Computed values

monazite-type BiPO4 (No. 14), lithium interstitial (Li_i) by r2SCAN with HSE06 band edges (remark: further charges may be stable) → zero phonon line (hole capture at charge 0) 4.60 eV, relaxation energy (hole capture at charge 0) 1.45 eV, mean phonon energy (hole capture at charge 0) 50 meV, lower bound on the Huang Rhys factor (hole capture at charge 0) 29.1, classical barrier to nonradiative capture (hole capture at charge 0) 1.73 eV, emission peak if radiative (hole capture at charge 0) 3.16 eV